First-principles data

r2SCAN predicts that Ba<sub>2</sub>Y<sub>2</sub>O<sub>5</sub> (space group C2/m, No. 12) (T/K = 600) has a single-grain lattice thermal conductivity κ<sub>l</sub> (a axis, 100 nm grain) of 2.0 W m⁻¹ K⁻¹, a phonon thermal conductivity in the b direction inside one 100 nm grain of 2.1 W m⁻¹ K⁻¹ and a κ<sub>L</sub> ∥ c (within one 100 nm grain) of 1.6 W m⁻¹ K⁻¹.

r2SCAN gives Y2InSbO7 (space group Imma) (at 300 K) a single-grain lattice thermal conductivity κ<sub>l</sub> (a axis, 100 nm grain) of 1.9 W m⁻¹ K⁻¹, a phonon thermal conductivity in the b direction inside one 100 nm grain of 2.4 W m⁻¹ K⁻¹ and a κ<sub>L</sub> ∥ c (within one 100 nm grain) of 1.9 W m⁻¹ K⁻¹.

r2SCAN gives dysprosium sesquisulfide (space group Pnma, No. 62) (T/K = 300) a single-grain lattice thermal conductivity κ<sub>l</sub> (a axis, 100 nm grain) of 1.5 W m⁻¹ K⁻¹, a phonon thermal conductivity in the b direction inside one 100 nm grain of 3.0 W m⁻¹ K⁻¹ and a κ<sub>L</sub> ∥ c (within one 100 nm grain) of 1.3 W m⁻¹ K⁻¹.

r2SCAN predicts that rhombohedral tetraboron carbide (T/K = 300) has a single-grain lattice thermal conductivity κ<sub>l</sub> (a axis, 100 nm grain) of 46 W m⁻¹ K⁻¹, a phonon thermal conductivity in the b direction inside one 100 nm grain of 46 W m⁻¹ K⁻¹ and a κ<sub>L</sub> ∥ c (within one 100 nm grain) of 51 W m⁻¹ K⁻¹.

r2SCAN+rVV10 predicts that RbSm<sub>2</sub>CuSe<sub>4</sub> (space group Cmcm, No. 63) (T/K = 300) has a single-grain lattice thermal conductivity κ<sub>l</sub> (a axis, 100 nm grain) of 2.3 W m⁻¹ K⁻¹, a phonon thermal conductivity in the b direction inside one 100 nm grain of 1.0 W m⁻¹ K⁻¹ and a κ<sub>L</sub> ∥ c (within one 100 nm grain) of 1.1 W m⁻¹ K⁻¹.

r2SCAN+rVV10 gives La<sub>3</sub>CuGeSe<sub>7</sub> (space group P6<sub>3</sub>, No. 173) (T/K = 300) a single-grain lattice thermal conductivity κ<sub>l</sub> (a axis, 100 nm grain) of 1.1 W m⁻¹ K⁻¹, a phonon thermal conductivity in the b direction inside one 100 nm grain of 1.1 W m⁻¹ K⁻¹ and a κ<sub>L</sub> ∥ c (within one 100 nm grain) of 1.4 W m⁻¹ K⁻¹.

r2SCAN predicts that double perovskite LiSm<sub>2</sub>OsO<sub>6</sub> (T/K = 600) has a single-grain lattice thermal conductivity κ<sub>l</sub> (a axis, 100 nm grain) of 1.7 W m⁻¹ K⁻¹, a phonon thermal conductivity in the b direction inside one 100 nm grain of 1.6 W m⁻¹ K⁻¹ and a κ<sub>L</sub> ∥ c (within one 100 nm grain) of 1.7 W m⁻¹ K⁻¹.

r2SCAN gives Pb<sub>2</sub>YSbO<sub>6</sub> (space group C2/c, No. 15) (T/K = 300) a single-grain lattice thermal conductivity κ<sub>l</sub> (a axis, 100 nm grain) of 1.2 W m⁻¹ K⁻¹, a phonon thermal conductivity in the b direction inside one 100 nm grain of 1.1 W m⁻¹ K⁻¹ and a κ<sub>L</sub> ∥ c (within one 100 nm grain) of 1.3 W m⁻¹ K⁻¹.

r2SCAN gives Ca<sub>3</sub>Al<sub>3</sub>SbSi<sub>2</sub>O<sub>14</sub> (space group P321, No. 150) (T/K = 300) a single-grain lattice thermal conductivity κ<sub>l</sub> (a axis, 100 nm grain) of 1.6 W m⁻¹ K⁻¹, a phonon thermal conductivity in the b direction inside one 100 nm grain of 1.6 W m⁻¹ K⁻¹ and a κ<sub>L</sub> ∥ c (within one 100 nm grain) of 2.2 W m⁻¹ K⁻¹.

r2SCAN+rVV10 predicts that K<sub>2</sub>CuNbSe<sub>4</sub> (space group Fddd, No. 70) (T/K = 300) has a single-grain lattice thermal conductivity κ<sub>l</sub> (a axis, 100 nm grain) of 1.1 W m⁻¹ K⁻¹, a phonon thermal conductivity in the b direction inside one 100 nm grain of 0.43 W m⁻¹ K⁻¹ and a κ<sub>L</sub> ∥ c (within one 100 nm grain) of 0.30 W m⁻¹ K⁻¹.

r2SCAN predicts that Y<sub>2</sub>CSe (space group R3m, No. 160) (T/K = 600) has a single-grain lattice thermal conductivity κ<sub>l</sub> (a axis, 100 nm grain) of 3.9 W m⁻¹ K⁻¹, a phonon thermal conductivity in the b direction inside one 100 nm grain of 3.9 W m⁻¹ K⁻¹ and a κ<sub>L</sub> ∥ c (within one 100 nm grain) of 3.1 W m⁻¹ K⁻¹.

r2SCAN+rVV10 gives Ba<sub>2</sub>MgBiAs (space group Cmc2<sub>1</sub>, No. 36) (T/K = 600) a single-grain lattice thermal conductivity κ<sub>l</sub> (a axis, 100 nm grain) of 1.1 W m⁻¹ K⁻¹, a phonon thermal conductivity in the b direction inside one 100 nm grain of 0.47 W m⁻¹ K⁻¹ and a κ<sub>L</sub> ∥ c (within one 100 nm grain) of 0.75 W m⁻¹ K⁻¹.

r2SCAN gives Ta<sub>2</sub>NiRuSn<sub>2</sub> (space group I-42d, No. 122) (T/K = 300) a single-grain lattice thermal conductivity κ<sub>l</sub> (a axis, 100 nm grain) of 6.8 W m⁻¹ K⁻¹, a phonon thermal conductivity in the b direction inside one 100 nm grain of 6.8 W m⁻¹ K⁻¹ and a κ<sub>L</sub> ∥ c (within one 100 nm grain) of 6.1 W m⁻¹ K⁻¹.

r2SCAN+U gives FeSc<sub>2</sub>SnO<sub>6</sub> (space group P1, No. 1) (T/K = 600) a single-grain lattice thermal conductivity κ<sub>l</sub> (a axis, 100 nm grain) of 3.4 W m⁻¹ K⁻¹, a phonon thermal conductivity in the b direction inside one 100 nm grain of 3.3 W m⁻¹ K⁻¹ and a κ<sub>L</sub> ∥ c (within one 100 nm grain) of 3.2 W m⁻¹ K⁻¹.

r2SCAN predicts that LaGaOS<sub>2</sub> (space group Pca2<sub>1</sub>, No. 29) (T/K = 300) has a single-grain lattice thermal conductivity κ<sub>l</sub> (a axis, 100 nm grain) of 3.8 W m⁻¹ K⁻¹, a phonon thermal conductivity in the b direction inside one 100 nm grain of 1.4 W m⁻¹ K⁻¹ and a κ<sub>L</sub> ∥ c (within one 100 nm grain) of 4.6 W m⁻¹ K⁻¹.

r2SCAN+U gives NiSiF6 (space group R-3) (at 600 K) a single-grain lattice thermal conductivity κ<sub>l</sub> (a axis, 100 nm grain) of 3.3 W m⁻¹ K⁻¹, a phonon thermal conductivity in the b direction inside one 100 nm grain of 3.3 W m⁻¹ K⁻¹ and a κ<sub>L</sub> ∥ c (within one 100 nm grain) of 4.3 W m⁻¹ K⁻¹.

r2SCAN predicts that ZnWN<sub>2</sub> (space group P6<sub>3</sub>/mmc, No. 194) (T/K = 600) has a single-grain lattice thermal conductivity κ<sub>l</sub> (a axis, 100 nm grain) of 8.0 W m⁻¹ K⁻¹, a phonon thermal conductivity in the b direction inside one 100 nm grain of 8.0 W m⁻¹ K⁻¹ and a κ<sub>L</sub> ∥ c (within one 100 nm grain) of 2.9 W m⁻¹ K⁻¹.

r2SCAN predicts that Ba<sub>2</sub>SrRuO<sub>6</sub> (space group I4/m, No. 87) (T/K = 300) has a single-grain lattice thermal conductivity κ<sub>l</sub> (a axis, 100 nm grain) of 0.97 W m⁻¹ K⁻¹, a phonon thermal conductivity in the b direction inside one 100 nm grain of 0.97 W m⁻¹ K⁻¹ and a κ<sub>L</sub> ∥ c (within one 100 nm grain) of 1.0 W m⁻¹ K⁻¹.

r2SCAN+rVV10 gives Ba<sub>2</sub>CuAsO (space group P2<sub>1</sub>/m, No. 11) (T/K = 300) a single-grain lattice thermal conductivity κ<sub>l</sub> (a axis, 100 nm grain) of 1.3 W m⁻¹ K⁻¹, a phonon thermal conductivity in the b direction inside one 100 nm grain of 2.2 W m⁻¹ K⁻¹ and a κ<sub>L</sub> ∥ c (within one 100 nm grain) of 1.4 W m⁻¹ K⁻¹.

r2SCAN predicts that strontium chlorapatite (Sr<sub>5</sub>(PO<sub>4</sub>)<sub>3</sub>Cl) (T/K = 300) has a single-grain lattice thermal conductivity κ<sub>l</sub> (a axis, 100 nm grain) of 1.0 W m⁻¹ K⁻¹, a phonon thermal conductivity in the b direction inside one 100 nm grain of 1.0 W m⁻¹ K⁻¹ and a κ<sub>L</sub> ∥ c (within one 100 nm grain) of 1.2 W m⁻¹ K⁻¹.

r2SCAN predicts that GdBiO4 (space group P21/c) (at 300 K) has a single-grain lattice thermal conductivity κ<sub>l</sub> (a axis, 100 nm grain) of 1.6 W m⁻¹ K⁻¹, a phonon thermal conductivity in the b direction inside one 100 nm grain of 2.5 W m⁻¹ K⁻¹ and a κ<sub>L</sub> ∥ c (within one 100 nm grain) of 2.5 W m⁻¹ K⁻¹.

r2SCAN gives SbO(AsO<sub>4</sub>) (space group C2/c, No. 15) (T/K = 300) a single-grain lattice thermal conductivity κ<sub>l</sub> (a axis, 100 nm grain) of 5.2 W m⁻¹ K⁻¹, a phonon thermal conductivity in the b direction inside one 100 nm grain of 4.6 W m⁻¹ K⁻¹ and a κ<sub>L</sub> ∥ c (within one 100 nm grain) of 7.3 W m⁻¹ K⁻¹.

r2SCAN gives KSi<sub>2</sub>N<sub>3</sub> (space group Cmc2<sub>1</sub>, No. 36) (T/K = 300) a single-grain lattice thermal conductivity κ<sub>l</sub> (a axis, 100 nm grain) of 18 W m⁻¹ K⁻¹, a phonon thermal conductivity in the b direction inside one 100 nm grain of 18 W m⁻¹ K⁻¹ and a κ<sub>L</sub> ∥ c (within one 100 nm grain) of 21 W m⁻¹ K⁻¹.

r2SCAN gives Ba<sub>3</sub>Rh<sub>2</sub>O<sub>9</sub> (space group R-3c, No. 167) (T/K = 300) a single-grain lattice thermal conductivity κ<sub>l</sub> (a axis, 100 nm grain) of 1.8 W m⁻¹ K⁻¹, a phonon thermal conductivity in the b direction inside one 100 nm grain of 1.8 W m⁻¹ K⁻¹ and a κ<sub>L</sub> ∥ c (within one 100 nm grain) of 1.8 W m⁻¹ K⁻¹.

r2SCAN+rVV10 gives CrSeS (space group P6<sub>3</sub>mc, No. 186) (T/K = 600) a single-grain lattice thermal conductivity κ<sub>l</sub> (a axis, 100 nm grain) of 13 W m⁻¹ K⁻¹, a phonon thermal conductivity in the b direction inside one 100 nm grain of 13 W m⁻¹ K⁻¹ and a κ<sub>L</sub> ∥ c (within one 100 nm grain) of 0.65 W m⁻¹ K⁻¹.

r2SCAN+rVV10 gives BaTb<sub>2</sub>S<sub>4</sub> (space group Pnma, No. 62) (T/K = 600) a single-grain lattice thermal conductivity κ<sub>l</sub> (a axis, 100 nm grain) of 0.97 W m⁻¹ K⁻¹, a phonon thermal conductivity in the b direction inside one 100 nm grain of 2.0 W m⁻¹ K⁻¹ and a κ<sub>L</sub> ∥ c (within one 100 nm grain) of 1.1 W m⁻¹ K⁻¹.

r2SCAN predicts that lanthanum oxytelluride (space group P6<sub>3</sub>/mmc, No. 194) (T/K = 600) has a single-grain lattice thermal conductivity κ<sub>l</sub> (a axis, 100 nm grain) of 2.6 W m⁻¹ K⁻¹, a phonon thermal conductivity in the b direction inside one 100 nm grain of 2.6 W m⁻¹ K⁻¹ and a κ<sub>L</sub> ∥ c (within one 100 nm grain) of 2.8 W m⁻¹ K⁻¹.

r2SCAN+rVV10 predicts that Ba2OBr2 (space group Ibam) (at 300 K) has a single-grain lattice thermal conductivity κ<sub>l</sub> (a axis, 100 nm grain) of 0.81 W m⁻¹ K⁻¹, a phonon thermal conductivity in the b direction inside one 100 nm grain of 0.59 W m⁻¹ K⁻¹ and a κ<sub>L</sub> ∥ c (within one 100 nm grain) of 1.5 W m⁻¹ K⁻¹.

r2SCAN predicts that AgRhGeS<sub>4</sub> (space group Imma, No. 74) (T/K = 300) has a single-grain lattice thermal conductivity κ<sub>l</sub> (a axis, 100 nm grain) of 2.8 W m⁻¹ K⁻¹, a phonon thermal conductivity in the b direction inside one 100 nm grain of 3.2 W m⁻¹ K⁻¹ and a κ<sub>L</sub> ∥ c (within one 100 nm grain) of 2.6 W m⁻¹ K⁻¹.

r2SCAN+U gives Ba<sub>4</sub>FeRuO<sub>8</sub> (space group Cmmm, No. 65) (T/K = 600) a single-grain lattice thermal conductivity κ<sub>l</sub> (a axis, 100 nm grain) of 2.3 W m⁻¹ K⁻¹, a phonon thermal conductivity in the b direction inside one 100 nm grain of 1.5 W m⁻¹ K⁻¹ and a κ<sub>L</sub> ∥ c (within one 100 nm grain) of 2.3 W m⁻¹ K⁻¹.

r2SCAN+U gives Fe<sub>2</sub>BP<sub>3</sub>O<sub>12</sub> (space group P6<sub>3</sub>/m, No. 176) (T/K = 300) a single-grain lattice thermal conductivity κ<sub>l</sub> (a axis, 100 nm grain) of 3.3 W m⁻¹ K⁻¹, a phonon thermal conductivity in the b direction inside one 100 nm grain of 3.3 W m⁻¹ K⁻¹ and a κ<sub>L</sub> ∥ c (within one 100 nm grain) of 3.6 W m⁻¹ K⁻¹.

r2SCAN predicts that YScN<sub>2</sub> (space group R-3m, No. 166) (T/K = 600) has a single-grain lattice thermal conductivity κ<sub>l</sub> (a axis, 100 nm grain) of 5.8 W m⁻¹ K⁻¹, a phonon thermal conductivity in the b direction inside one 100 nm grain of 5.8 W m⁻¹ K⁻¹ and a κ<sub>L</sub> ∥ c (within one 100 nm grain) of 5.0 W m⁻¹ K⁻¹.